Zr4Bi3AsSe4 (Cm) by PBEsol -> volume of the conventional unit cell (Z = 2) 550.9 Å³, volume per atom 22.95 Å³